Calculated properties

Compound & Space group & Theory & Electron Fermi-surface complexity factor from one-shot GW & G₀W₀ conduction-band effective mass in the light-mass direction [m_e] & G0W0 electron effective mass along the heaviest direction [m_e] & Assured n-type complexity factor calculated with G0W0 & Assured G0W0 electron DOS effective mass [m_e] \\
\hline
HgTiO3 & R-3 & G0W0@r2SCAN & 1.4 & 0.30 & 1.40 & 1.4 & 0.78 \\